non-crystalline SiCN (atomic ratio Si:C:N = 46:20:34, density 2.993 g/cm³) | r2SCAN+rVV10 (remark: a learned potential made the glass; this method failed its lab check; its conductivities tend to be low) | Allen-Feldman thermal conductivity (600 K): 1.85 W/(m K)
Mg2Ga2O5 [C2/m] | r²SCAN | density: 4.93 g/cm³ | energy above competing phases: 46 meV/atom | cohesive energy: 5.06 eV/atom
half-Heusler TaCoSn(110) slab, TaCoSn-terminated, with TaCoSn beneath | r²SCAN | surface energy: 2.42 J/m2
NiPt₃Se₈ [R-3m] | r2SCAN+rVV10 | shear modulus: 20.4 GPa | Young's modulus: 52.8 GPa | Poisson ratio: 0.29 | density: 8.08 g/cm³ | hydrostatic bulk modulus: 29.9 GPa | universal anisotropy index: 6.8
LiSrAs [P-6m2] | PBEsol+D3 | lowest optical phonon at the zone centre (negative if imaginary): 95.21 cm⁻¹
InGaPSb [P2221] | HSE06 | formation energy: -0.25 eV/atom
MgGaOSCl [P-3m1] | r2SCAN+rVV10 | formation energy: -1.84 eV/atom
RbKS₅ [Cm], under 3 GPa | LDA | volume: 22.8 Å³/atom
Sr₂CoSnO₆ [P4/mmm] | r2SCAN+U | log moment slope with log volume: 0.45 | hydrostatic bulk modulus: 160 GPa
Sb2Se2ICl [C2/m] | r2SCAN+D3(BJ) | mean electron effective mass: 0.28 m_e
1T-PdSe2 [P-3m1], +2% uniaxial strain along [0001] | r²SCAN | lattice constant a: 3.747 Å | lattice constant c: 5.130 Å | density: 7.036 g/cm³ | mean distance to the nearest neighbour: 2.526 Å | shortest distance from Pd to its first shell of neighbours: 2.526 Å | longest distance from Pd to its first shell of neighbours: 2.526 Å; vs lab value: unstrained PdSe2 (distorted pyrite-type orthorhombic, Pbca): density = 6.77 g/cm³
CrTi on amorphous HfSiO4 | r2SCAN with HSE06 band edges (remark: a learned potential made the glass; doubtful) | hole barrier: 4.657 eV
MgCuAs(101) slab [P4/nmm], Mg-terminated, with Cu beneath | r²SCAN | outer atoms move out from slab middle (Mg): -0.41 Å
Ca2Mg2As3 [C2/m] | r²SCAN | bulk modulus: 52 GPa
La₂TiO₅(001) (Pnma)/Cu₃TaS₄(110) (P-43m) interface | r2SCAN+rVV10 | work of separation: 1.12 J/m² | shortest distance across: 1.87 Å
Au₄GaSn [C2/m] | r²SCAN | unscreened plasma energy of free electrons: 7.19 eV | least unscreened plasma energy over polarisations: 6.60 eV | lowest plasmon: 10.28 eV | plasmonic quality −ε1/ε2 at 633 nm: 0.84 | sunlight absorbed by an opaque piece: 25 % | daylight through a 10 nm film: 22 %
SrCd₂MnF₈ [I-4] | HSE06 | sizes of the largest moments within atomic spheres (Mn): 4.27 μB
AgMg₂AlSe₄ [I-42m] | r2SCAN+rVV10 and r2SCAN (remark: signs depend on the cell's orientation) | piezoelectric stress coefficient (e14): -0.24 C/m² | piezoelectric stress coefficient (e36): -0.18 C/m²
PdAlIrO₆ [P-31c] | r²SCAN | resistivity times mean free path along worst axis: 53.1 ×10⁻¹⁶ Ω m² | spin polarisation of current: -98 %
Pd₃SnP₁₆F₄₈ [R3m] | HSE06 | calculated band gap: 1.64 eV
Ti₂Cu [Cmcm] | r²SCAN | states at the Fermi level per eV per atom of its element (Ti 3d): 1.17 | states at the Fermi level per eV per atom of its element (Cu 3d): 0.12
MgTa₂O₆ [Pmn2₁] | r²SCAN (remark: without LO-TO splitting) | highest zone-center phonon frequency: 930 cm-1
DyTiGe [P4/nmm] | r²SCAN | permittivity at 633 nm (ε1): 10 | permittivity at 633 nm (ε2): 18
Ag₂F₃ [P4/mmm] | HSE06 (remark: doubtful: it includes the strain energy of another functional's geometry) | formation energy: -0.98 eV/atom